According to r2SCAN+U+rVV10, triclinic AgPbMn2Cl8 [P-1] has a convex hull distance ΔE_hull of 48 meV/atom, a N(EF) of 0.32 per eV per atom, a γ_bare of 9.0 mJ/(mol K²), a mass per unit volume of 4.03 g/cc and a heat of formation with spin-orbit effects included of -1.217 eV per atom.